At the r2SCAN+rVV10 level, Zr2Ni12Si7 (P-3, no. 147) (biaxial ε∥ = -3.6%, (11-20) plane) shows an electronic DOS in a window of about ±0.4 eV centered on the Fermi energy of 0.461 states/eV per atom, an energy relative to the unstrained structure of 31.48 meV atom⁻¹ and an average in-plane normal stress (+ tensile, − compressive) of -11.99 GPa.
At the r2SCAN+rVV10 level, amorphous Si57Mg43 oxide (remark: a learned potential made the glass; this method failed its lab check; its conductivities tend to be low) shows a kAF (T = 300 K) of 1.04 W/m·K and a thermal diffusivity coefficient at 300 K of 0.491 mm²/s.